Task: estimate the r²SCAN result for Sr₄Ir₂Zn₃ (C2/m, No. 12).
Answer: states at Fermi level with spin-orbit coupling 0.52 per eV per atom

Q: What does r²SCAN give for Mn₂Ni₃IrGa₂ (P4̄m2, No. 115)?
A: The states at Fermi level with spin-orbit coupling is 0.47 per eV per atom.

Task: estimate the r²SCAN+rVV10 result for K₂CrPu₂Se₆ (C2/m, No. 12).
Answer: states at Fermi level with spin-orbit coupling 0.71 per eV per atom

Q: What does r²SCAN give for Y₂Pd₅Pt₅ (Pmmm, No. 47)?
A: The states at Fermi level with spin-orbit coupling is 0.76 per eV per atom.

Q: What does r²SCAN give for MgNi2-type TaZn₂?
A: The states at Fermi level with spin-orbit coupling is 0.30 per eV per atom and the cohesive energy with spin-orbit coupling is 3.65 eV/atom.

Q: What does r²SCAN give for ScIrGa (P-62m)?
A: The states at Fermi level with spin-orbit coupling is 0.60 per eV per atom.

Task: estimate the r²SCAN result for Y₃ScIr₈ (R3m, No. 160).
Answer: states at Fermi level with spin-orbit coupling 0.69 per eV per atom and cohesive energy with spin-orbit coupling 6.48 eV/atom

Task: estimate the r²SCAN result for Pd₂PtZn₈ (C2/m, No. 12).
Answer: states at Fermi level with spin-orbit coupling 0.26 per eV per atom

Q: What does r²SCAN give for Ir₅Zn₂GaB₂ (P4/mbm, No. 127)?
A: The states at Fermi level with spin-orbit coupling is 0.22 per eV per atom.

Q: What does r²SCAN+rVV10 give for Na₂Mn₂PaSe₆ (C2/m, No. 12)?
A: The states at Fermi level with spin-orbit coupling is 0.18 per eV per atom.

Task: estimate the r²SCAN result for Ti₆CSb (R3̄, No. 148).
Answer: states at Fermi level with spin-orbit coupling 0.53 per eV per atom

Task: estimate the r²SCAN result for Y₂MgIr₄Si₃ (P4̄m2, No. 115).
Answer: states at Fermi level with spin-orbit coupling 0.56 per eV per atom and cohesive energy with spin-orbit coupling 5.95 eV/atom

Q: What does r²SCAN give for HfRhGe₂ (Pbam, No. 55)?
A: The states at Fermi level with spin-orbit coupling is 0.53 per eV per atom.

Q: What does r²SCAN give for gamma2-AuZn₃?
A: The states at Fermi level with spin-orbit coupling is 0.24 per eV per atom.

Q: What does r²SCAN give for CsPdHg₃ (Pm3̄m, No. 221)?
A: The states at Fermi level with spin-orbit coupling is 0.34 per eV per atom.

Q: What does r²SCAN give for Ac3Ru2O10 (C2/m)?
A: The states at Fermi level with spin-orbit coupling is 0.25 per eV per atom.

Task: estimate the r²SCAN result for Mg₄Au (I4/m, No. 87).
Answer: states at Fermi level with spin-orbit coupling 0.33 per eV per atom

Task: estimate the r²SCAN result for Sr₂AuSi₂ (C2/m, No. 12).
Answer: states at Fermi level with spin-orbit coupling 0.42 per eV per atom

Q: What does r²SCAN+rVV10 give for Mn₂TaSe₆ (C2/m, No. 12)?
A: The states at Fermi level with spin-orbit coupling is 0.37 per eV per atom.

Q: What does r²SCAN give for NdZnTl (P6₃/mmc, No. 194)?
A: The states at Fermi level with spin-orbit coupling is 0.40 per eV per atom.

Q: What does r²SCAN give for CaLaRh₄Sn₂ (P6̄m2, No. 187)?
A: The states at Fermi level with spin-orbit coupling is 0.58 per eV per atom.

Q: What does r²SCAN give for CoNi₂Ir (P2/m, No. 10)?
A: The states at Fermi level with spin-orbit coupling is 0.96 per eV per atom and the cohesive energy with spin-orbit coupling is 5.02 eV/atom.

Q: What does r²SCAN give for TiVW₆ (P4/mmm, No. 123)?
A: The states at Fermi level with spin-orbit coupling is 0.52 per eV per atom and the cohesive energy with spin-orbit coupling is 6.92 eV/atom.

Task: estimate the r²SCAN+rVV10 result for LaTe₃ (Cmcm, No. 63).
Answer: states at Fermi level with spin-orbit coupling 0.20 per eV per atom

Q: What does r²SCAN give for MgAu2ZnAl (P3m1)?
A: The states at Fermi level with spin-orbit coupling is 0.23 per eV per atom.

Task: estimate the r²SCAN result for VIrGe (P6̄m2, No. 187).
Answer: states at Fermi level with spin-orbit coupling 0.62 per eV per atom

Q: What does r²SCAN give for NiRhSn2 (Pnnm)?
A: The states at Fermi level with spin-orbit coupling is 0.44 per eV per atom.

Task: estimate the r²SCAN result for NiPtP (P21/m).
Answer: states at Fermi level with spin-orbit coupling 0.34 per eV per atom and cohesive energy with spin-orbit coupling 4.80 eV/atom